DFT results

We ran r2SCAN+rVV10 on CrCe2Cs2Se6 [C2/m, No. 12] and found that its volume is 33 Å³/atom.
When Hg2PdMg [Fm-3m, No. 225] is calculated with DFT (r2SCAN), the volume is 18 Å³/atom.
When Al3P2As [C222, No. 21] (at 3 GPa) is calculated with DFT (PBEsol), the volume is 21 Å³/atom.
We ran DFT (r2SCAN) on GaCuNb2 [P4/mmm, No. 123] and found that its nearest neighbours (Nb–Cu) is 2.79 Å and its nearest neighbours (Nb–Ga) is 2.79 Å.
When Zn6Pd5Mg [Immm, No. 71] is calculated with DFT (r2SCAN), the interband ε2 (3 eV) is 8.0 and the interband ε2 (5 eV) is 6.5.
We ran DFT (r2SCAN) on hexagonal close-packed Ti (+1.2% biaxial strain in the (10-10) plane) and found that its lattice constant c is 4.690 Å, its density is 4.531 g/cm³, its mean distance to the nearest neighbour is 2.890 Å, its shortest distance from Ti to its first shell of neighbours is 2.890 Å, its longest distance from Ti to its first shell of neighbours is 2.971 Å and its strain normal to the (10-10) plane is -0.975 %. As measured, unstrained Ti (P63/mmc) has a = 2.95, c = 4.686 Å. As measured, unstrained Ti (α, hexagonal close-packed, P63/mmc) has a density of 4.51 g/cm³ (298 K).
We ran HSE06 with spin–orbit coupling on electrons in the conduction band of Ru2Ge3 [P-4c2, No. 116] and found that its highest power factor over relaxation time (300 K) is 20 ×10¹⁰ W/(m K² s), its highest power factor over relaxation time (600 K) is 41 ×10¹⁰ W/(m K² s) and its highest power factor over relaxation time (900 K) is 57 ×10¹⁰ W/(m K² s).
We ran DFT (r2SCAN) on AgAlTe2 [P-4m2] and found that its density is 5.27 g/cm³ and its cohesive energy is 3.16 eV/atom.
We ran DFT (r2SCAN) on HfFeGe [Pnma] and found that its states at Fermi level with spin-orbit coupling is 0.28 per eV per atom.
We ran hybrid DFT (HSE06) on Ba2GeSe4 [Ama2, No. 40] and found that its calculated smallest direct gap is 2.944 eV.
We ran DFT (r2SCAN) on GaAu2Sc2 [P4/mbm, No. 127] and found that its electrons per atom (filled shells, Ga 4p) is 2.6 and its band centre from the Fermi level (filled shells, Ga 4p) is -2.57 eV.
When a NaEu(C2O4)(SO3)·3H2O(001) slab [P-1, No. 2] (outermost layer C, subsurface OH) is calculated with r2SCAN+rVV10, the work function is 3.4 eV.
When Ni2Y2Ge [C2/c, No. 15] is calculated with DFT (r2SCAN), the elastic constant (C46) is 4.1 GPa.
We ran HSE06 with spin–orbit coupling on positive charge carriers (holes) in weberite-type TaLa3O7 and found that its highest power factor over relaxation time (300 K) is 7.9 ×10¹⁰ W/(m K² s), its highest power factor over relaxation time (600 K) is 17 ×10¹⁰ W/(m K² s) and its highest power factor over relaxation time (900 K) is 20 ×10¹⁰ W/(m K² s).
We ran r2SCAN+rVV10 with HSE06 band edges on the Sn vacancy in ilmenite SnTiO3 and found that its transition level above valence band (0/-1) is 0.01 eV, its transition level below conduction band (0/-1) is 1.88 eV, its transition level above valence band (-1/-2) is 0.06 eV and its transition level below conduction band (-1/-2) is 1.83 eV.
We ran DFT (r2SCAN) on the (111) surface of Sr5Mo2N7 [P-1] (ending in Sr over Sr and N, from the bulk band edges) (remark: The ionisation energy lies outside the usual range, so it may be wrong) and found that its surface ionization energy is 1.6 eV.